Calculated properties

When MnPd2 (Pnma, #62) is calculated with DFT-r2SCAN (remark: metallic, and in good metals electrons carry most of the heat), the B/G ratio is 2.54, the vl is 4.86 km s⁻¹, the transverse sound velocity is 2.47 km s⁻¹, the average elastic wave velocity vm is 2.77 km s⁻¹, the Debye temperature (ΘD) is 335 K and the glass limit of κ_lat is 0.90 W/m·K.